First-principles data

* MnZnAl$_4$Te$_8$ (C2): PW91 (remark: another spin order may be lower) net magnetic moment 5.00 μB/formula unit